According to r2SCAN+rVV10, the Al3Sc(111)/CaF2(110) (fluorite structure) interface has an interfacial distance of 2.36 Å.